Calculated properties

According to HSE, RbK2P [No. 225] has a cell volume V (Z = 4) of 518.6 Å³.
At the r²SCAN level, FrScSe2 [No. 194] shows a cell volume V (Z = 2) of 240.6 Å³.
At the B3LYP level, orthorhombic BaI2 [No. 62] shows a cell volume V (12 atoms) of 570.5 Å³ and a volume per atom of 47.54 Å³.
At the optB88-vdW level, B3 BeS shows a cell volume V of 115.6 Å³ and a number of atoms in the cell of 8.
According to r²SCAN, MnInSb2 [No. 122] has a cell volume V (16 atoms) of 517.3 Å³.
According to GGA-PBEsol, ordered Si0.5Ge2.5P4 [No. 9] has a cell volume V of 1165 Å³ and a number of atoms in the cell of 56.
According to r²SCAN, Ba2OSe [No. 166] has a cell volume V (hexagonal axes, Z = 3) of 336.6 Å³ and a volume per atom of 28.05 Å³.
At the LDA level, InAlS2 [No. 140] shows a cell volume V of 343.7 Å³ and a number of formula units Z of 4.
At the r2SCAN+rVV10 level, GaSn3As5 [No. 160] shows a cell volume V (hexagonal axes) of 1392 Å³ and a number of atoms in the cell of 54.
At the MACE-MPA-0 (machine-learned potential) level, CoAlGe [P4/nmm] shows a cell volume V (Z = 2) of 89.80 Å³.
At the r²SCAN level, Ni3Ti-type ZrPd3 shows a cell volume V of 256.0 Å³ and a number of formula units Z of 4.
According to r²SCAN, CaMgCd4 [P6/mmm] has a cell volume V (6 atoms) of 142.6 Å³ and a volume per atom of 23.77 Å³.
At the HSE level, SnO(SO4) [No. 15] shows a cell volume V (84 atoms) of 1070 Å³ and a volume per atom of 12.74 Å³.
According to HSE, AuPO4 [No. 82] has a cell volume V (Z = 2) of 152.0 Å³.
At the r²SCAN level, NpSn3 [No. 221] shows a cell volume V (Z = 1) of 102.6 Å³ and a volume per atom of 25.66 Å³.
According to r2SCANh, CuBS2 [No. 21] has a cell volume V (Z = 6) of 337.7 Å³.